Calculated properties

YScO₃ in P6₃cm, No. 185 was studied in r²SCAN with HSE06 band edges (remark: only lower bounds), where its p-type pinning energy E_pin(p) − E_VBM equals 0.84 eV and its n-type doping limit below the CBM equals -0.83 eV.
LaPtZn₂Ga in Imm2, No. 44 was studied in r2SCAN, where its bare conduction-electron plasma energy Ep equals 5.14 eV, its minimum Drude plasma frequency over polarization directions equals 3.97 eV, its lowest bulk plasmon energy equals 12.83 eV, its −Re(ε)/Im(ε) at a wavelength of 633 nm equals 0.65, its opaque-surface solar absorptance α_sol equals 34 % and its visible light transmittance of a 10 nm film equals 33 %.
Sc₄Pd₇Ge₆ in Im3̄m, No. 229 was studied in r2SCAN, where its Ge quadrupolar coupling constant CQ (absolute value) equals 19.7 MHz and its highest Ge NQR frequency equals 3.29 MHz.
Within rMS-RPBEl, LiZrNO in P-6m2 is found to have a directional harmonic mean hole mass ⟨1/mh*⟩⁻¹ of 1.281 m₀.
Electrons as charge carriers in BiOSe in I4/mmm, No. 139 was studied in HSE06 + spin-orbit coupling, where its Seebeck coefficient at 300 K and a carrier concentration of 1e+18 cm⁻³ equals -445 μV/K, its Seebeck coefficient at 300 K and a carrier concentration of 1e+19 cm⁻³ equals -254 μV/K, its Seebeck coefficient at 300 K and a carrier concentration of 1e+20 cm⁻³ equals -106 μV/K and its Seebeck coefficient at 300 K and a carrier concentration of 1e+21 cm⁻³ equals -24 μV/K.
Ga at the Si position (Ga(Si)) (next to 2 Hf, 2 Mo and 2 Pt) in HfMoPt₄Si₆ in Pm, No. 6 (on 1 of 12 sublattice sites) was studied in PBEsol, where its ΔE_sub equals 0.75 eV.
Within r2SCAN, amorphous SiO2/HfO2 with an oxide layer of 50% Li and 50% Lu (remark: a learned potential made the glass) is found to have a threshold voltage shift ΔVth of -0.632 V, a thickness increment Δt of 1.68 Å and an energy per cation relative to the crystalline oxide of -0.255 eV.
Ca2PdGe2 in C2/m was studied in r2SCAN, where its bulk modulus K equals 68 GPa.
a cubic CoCr₂O₄(100)/rhombohedral CuRhO₂(011̄2) junction was studied in r²SCAN+rVV10, where its work of separation equals 1.68 J m⁻², its shortest nearest-neighbor distance across the interface equals 1.96 Å and its interface dipole (ID) equals 0.69 eV.
Within r²SCAN+U, CeH₂CP₂O₆ in C2/m, No. 12 is found to have a hole effective mass along a direction 15° from [101̄] of 1.7 m₀ and a hole effective mass along a direction 12° from [101] of 3.0 m₀.
Within r2SCAN, a neutral Sr vacancy (V(Sr)) in SrY₂Si₃O₁₀ in P2₁/m, No. 11 (Sr-rich) is found to have a formation enthalpy of 11.00 eV.
Ag2CdGeO4 in P2/c was studied in r2SCAN, where its net spin moment equals 0.00 μB per atom.
Holes in ZnBeSe2 in Cm was studied in r²SCAN + spin-orbit coupling, where its (S²σ/τ)_max at T = 300 K equals 6.9 ×10¹⁰ W/(m K² s), its (S²σ/τ)_max at T = 600 K equals 24 ×10¹⁰ W/(m K² s) and its (S²σ/τ)_max at T = 900 K equals 45 ×10¹⁰ W/(m K² s).
CoTi2O5 in Cmcm was studied in HSE06, where its net spin moment equals 0.00 μB per atom.
a (001)-oriented ZrBi surface in P2₁3, No. 198 (d_slab = 11.5 Å) was studied in TASK, where its density of states within about 0.4 eV of the Fermi energy equals 0.515 states/eV per atom.
Sr₆Pd₂N in P2₁/c, No. 14 was studied in r2SCAN, where its density of states at the Fermi energy equals 0.48 per eV per atom.
Pd₄Au₃Sb in I4/mmm, No. 139 was studied in r2SCAN, where its volume-normalised absorption cross-section of a small spherical particle in water over 400–700 nm equals 20 μm²/μm³ and its volume-normalised absorption cross-section of a small spherical particle in water over 700–1350 nm equals 5.0 μm²/μm³.
NaGe₃P₃ in Pmc2₁, No. 26 (temp. 600 K) was studied in r2SCAN, where its κL along a equals 4.4 W m⁻¹ K⁻¹, its κ_lat (b axis) equals 0.44 W m⁻¹ K⁻¹ and its κL along c equals 0.99 W m⁻¹ K⁻¹.
TiFe4P2 in P42/mnm was studied in r2SCAN, where its spontaneous magnetization equals 1.24 T and its spin polarization ratio at the Fermi level equals -28 %.
NbZr4TiN6 in P4mm was studied in HSE06, where its calculated energy band gap equals 0.00 eV.
La₂Ir₃AuSi₄ in P4̄m2, No. 115 was studied in HSE06, where its calculated energy band gap equals 0.00 eV.
Within r²SCAN shifted to the HSE06 gap, K2Ac2Ti3O10 in I4/mmm is found to have a static refractive index n(0) of 2.08, a high-frequency dielectric constant of 4.31, a real refractive index (589 nm) of 2.13, a birefringence in the long-wavelength limit of 0.048, a birefringence at a wavelength of 589 nm of 0.045 and an Abbe no. of 27.
Within r²SCAN+rVV10, K₂LaCeS₄ in P2/m, No. 10 is found to have a local magnetic moment on Ce of 0.99 Bohr magnetons.
Within r2SCAN, La3TaO7 in C2221 is found to have an atomic volume of 15.2 A^3/atom.